La2CoCrO6 (P2_1/c)
functional: r²SCAN+U
5d-projected electron count per La site in the occupied bands: 1.1
centroid of the occupied La 5d PDOS (E_VBM = 0): -3.53 eV
4f-projected electron count per La site in the occupied bands: 0.2
centroid of the occupied La 4f PDOS (E_VBM = 0): -2.56 eV
3d-projected electron count per Co site in the occupied bands: 7.1
centroid of the occupied Co 3d PDOS (E_VBM = 0): -3.29 eV

K4BiIn3O8 (R-3m)
functional: r²SCAN
5s-projected electron count per In site in the occupied bands: 0.6
centroid of the occupied In 5s PDOS (E_VBM = 0): -5.49 eV
5p-projected electron count per In site in the occupied bands: 0.7
centroid of the occupied In 5p PDOS (E_VBM = 0): -3.72 eV
2p-projected electron count per O site in the occupied bands: 5.0
centroid of the occupied O 2p PDOS (E_VBM = 0): -2.81 eV